DFT results

Q: What does r2SCAN give for Co2NiPtSi2 (space group P-4m2, tetragonal)?
A: The cell volume V is 76.84 Å³ and the number of atoms in the cell is 6.

Q: What does PBEsol give for Cs3LiMoO8W (space group P3m1, trigonal)?
A: The cell volume V is 282.7 Å³ and the number of formula units Z is 1.

Task: estimate the r²SCAN+U+rVV10 result for TlPbCo2Br8 (space group R-3).
Answer: cell volume V (hexagonal axes) 1110 Å³, number of formula units Z 3 and volume per atom 30.83 Å³

Task: estimate the HSE06+D3(BJ) result for HfSe7TeW3 (space group P3m1, trigonal).
Answer: cell volume V 245.4 Å³, number of formula units Z 1 and volume per atom 20.45 Å³

Task: estimate the PBE result for germanium.
Answer: cell volume V 190.7 Å³ and number of atoms in the cell 8

Q: What does rev-vdW-DF2 give for MgBi2Te4 (space group R-3m)?
A: The cell volume V (hexagonal axes) is 680.7 Å³ and the number of atoms in the cell is 21.

Task: estimate the PET-OMat (a learned potential that was trained on PBE), at its own relaxed structure and not DFT's result for Al2NiY (space group Cmcm, orthorhombic).
Answer: cell volume V 284.8 Å³, number of atoms in the cell 16 and volume per atom 17.80 Å³

Q: What does r²SCAN-L give for cubic CsO4Cl (space group F-43m)?
A: The cell volume V (24 atoms) is 479.2 Å³.

Q: What does PBEsol give for AlNiPtRu (space group F-43m, cubic)?
A: The cell volume V is 213.2 Å³, the number of atoms in the cell is 16 and the volume per atom is 13.33 Å³.

Task: estimate the r2SCAN result for AgCaMgPd (space group F-43m, cubic).
Answer: cell volume V 321.4 Å³ and number of formula units Z 4

Q: What does r²SCAN+U+rVV10 give for BBa2MnO5 (space group Ima2, orthorhombic)?
A: The cell volume V (36 atoms) is 483.5 Å³.

Task: estimate the r²SCAN+D4 result for ordered W0.5Mo0.5O3 (space group P2_1/m, monoclinic).
Answer: cell volume V (16 atoms) 218.6 Å³

Task: estimate the r²SCAN+rVV10 result for Ba2Bi2Zn (space group Ibam, orthorhombic).
Answer: cell volume V 744.4 Å³, number of atoms in the cell 20 and volume per atom 37.22 Å³

Q: What does LDA give for NbMo (space group R-3m)?
A: The cell volume V (hexagonal axes, 6 atoms) is 99.08 Å³ and the volume per atom is 16.51 Å³.

Q: What does r²SCAN+rVV10 give for Cs2CaThS4 (space group P2/m)?
A: The cell volume V is 244.4 Å³ and the number of atoms in the cell is 8.

Task: estimate the PBEsol result for RuIr2Al2Si (space group P4mm).
Answer: cell volume V (6 atoms) 78.30 Å³